## Cl2 K1 Rb1 in No. 123
PET-OMAD-S (machine-learned potential) results
conventional cell volume: 222.0 Å³
number of formula units Z: 2
volume per atom: 27.74 Å³

## Au2 Bi4 O9 in No. 114
r2SCAN results
unit cell volume (Z = 2): 463.2 Å³

## ZrPtCu in I4mm
r2SCAN results
conventional cell volume: 98.88 Å³
number of atoms in the cell: 6

## Cd1 Ga1 In1 O4 in No. 160
MACE-MPA-0 (machine-learned potential) results
volume of the unit cell (hexagonal axes, Z = 3): 279.4 Å³

## La1 O4 Ti1 Tl1 in No. 129
r²SCAN+rVV10 results
cell volume V: 208.0 Å³
number of atoms in the cell: 14

## caesium hexafluorotitanate in No. 164
PBEsol results
unit cell volume: 163.7 Å³
number of atoms in the cell: 9

## Mn1 Nb3 in No. 223
PBEsol results
cell volume V (8 atoms): 127.8 Å³

## Mg1 Pb2 S1 Se2 in No. 44
r2SCAN results
unit cell volume (12 atoms): 307.4 Å³